DFT results

r²SCAN+rVV10 run on LaWO₅ (space group P2₁/c) finished: E_f = -2.8 eV atom⁻¹
PET-OMat-S (machine-learned potential) run on Ca3Zn2As4 (space group C2/m) finished: E_f = -0.8 eV atom⁻¹
r2SCAN run on In0.625V0.375N (space group P63mc), random alloy (remark: The cell didn't keep the structure that is given, since its atoms moved up to 0.9 Å from their sites, so its values are those of a distorted form) finished: E_f = -0.3 eV atom⁻¹
HSE06 run on Ba₆AlBiSb (space group P6̄) (remark: doubtful: it includes the strain energy of another functional's geometry) finished: E_f = -0.7 eV atom⁻¹
PBEsol run on HfPt6Ag (space group Cmmm), Cmmm order finished: E_f = -0.5 eV atom⁻¹
r2SCAN run on KY₂OsO₆ (space group P2₁/c) finished: E_f = -2.5 eV atom⁻¹
r²SCAN+U run on YCdCr₂O₈ (space group I4̄m2) finished: E_f = -2.2 eV atom⁻¹
r2SCAN run on ZrTiGe₂O₈ (space group I4̄m2), periodic 1/1 multilayer finished: E_f = -2.6 eV atom⁻¹
r2SCAN run on Ba₅Zn (space group P4/mmm) finished: E_f = -0.1 eV atom⁻¹
RPA@r²SCAN run on TiVB2 (space group C2/m), 2 + 2 superlattice finished: E_f = -0.8 eV atom⁻¹
MACE-MPA-0 (machine-learned potential) run on CeRuBiO (space group P4/nmm) finished: E_f = -1.5 eV atom⁻¹
PBEsol run on Zr3MoN4 (space group Pmm2) finished: E_f = -1.5 eV atom⁻¹
MACE-MPA-0 (machine-learned potential) run on Nb₂Co₂In (space group P4/mbm) finished: E_f = -0.1 eV atom⁻¹
r2SCAN run on Cs₃ScF₆ (space group P4/mnc) finished: E_f = -3.5 eV atom⁻¹
PBEsol run on Al₃BAs₃Sb (space group P3m1) finished: E_f = 0.0 eV atom⁻¹
r2SCAN run on FrPaF₆ (space group R3̄) finished: E_f = -3.8 eV atom⁻¹
AM05 run on SnAt₂ (space group R3̄m) (remark: doubtful: it includes the strain energy of another functional's geometry) finished: E_f = -0.6 eV atom⁻¹
RPA@r²SCAN run on GeSi4C4Sn (space group P3m1) (remark: doubtful: it includes the strain energy of another functional's geometry) finished: E_f = 0.2 eV atom⁻¹
r²SCAN+D4 run on Sr(OH)2 (space group Pnma) finished: E_f = -2.0 eV atom⁻¹ [experiment: formation enthalpy -227.48 kcal/mol]
r²SCAN+rVV10 run on C₁₁H₁₉Cl₂FeN₂PS (space group P1̄) finished: E_f = -0.2 eV atom⁻¹
PBEsol run on Al₃Ga₃N₃P₂As (space group P1), periodic 2/2 multilayer finished: E_f = -0.5 eV atom⁻¹
PBE+D3 run on AlO(OH) (space group Pmn2₁) finished: E_f = -2.3 eV atom⁻¹ [experiment: Al2O3(H2O) (boehmite, Cmcm): formation enthalpy -471 kcal/mol (298 K)]
optB88-vdW run on Hf₂SnC MAX phase finished: E_f = -0.8 eV atom⁻¹
r2SCAN run on Cs2CrH5 (space group P4/mmm) finished: E_f = -0.2 eV atom⁻¹
MACE-MPA-0 (machine-learned potential) run on Cs₂NaVI₆ (space group P3̄m1) finished: E_f = -1.2 eV atom⁻¹
MACE-MPA-0 (machine-learned potential) run on Rb2CaThS4 (space group P2/m) finished: E_f = -1.8 eV atom⁻¹
r²SCAN+D3 run on Ta2Te3 (space group C2/m) finished: E_f = -0.4 eV atom⁻¹
r²SCAN+rVV10 run on Na₃PrNd₂Te₆ (space group C2/m) finished: E_f = -1.6 eV atom⁻¹
r²SCAN+U run on Ca₂Fe₇O₁₁ (space group C2/m) finished: E_f = -2.0 eV atom⁻¹
r2SCAN run on SrRhPtGa₂ (space group P4/nmm) finished: E_f = -0.9 eV atom⁻¹
r²SCAN+rVV10 run on Sr₂MgSb₂ (space group Cmc2₁) (remark: doubtful: it includes the strain energy of another functional's geometry) finished: E_f = -1.1 eV atom⁻¹
r2SCAN run on Sr₂ZrF₈ (space group I4̄2m) finished: E_f = -4.1 eV atom⁻¹